{"formula": "Cs₂AlGaF₈", "sg": "No. 139", "xc": "DFT (r2SCAN)", "static k value": 7.0}
{"formula": "MnTiTaO6", "sg": "P42nm", "xc": "r²SCAN+U", "main component Vzz of the EFG tensor at Mn [×10²¹ V/m²]": -9.14, "quadrupole asymmetry parameter for manganese": 0.25, "unsigned quadrupole coupling constant (QCC) of Mn [MHz]": 72.9, "highest Mn NQR frequency [MHz]": 21.6, "main component Vzz of the EFG tensor at Ti [×10²¹ V/m²]": 3.79, "quadrupole asymmetry parameter for titanium": 0.93}